Within PBEsol, Cu$_{3}$Si$_{2}$ in C2/m is found to have a unit cell volume (Z = 2) of 123.1 Å³.
Ba$_{2}$WAlO$_{6}$ in Fm$\bar{3}$m was studied in PET-MAD-S 1.6 (machine-learned potential), where its unit cell volume equals 496.2 Å³, its number of formula units Z equals 4 and its volume per atom equals 12.40 Å³.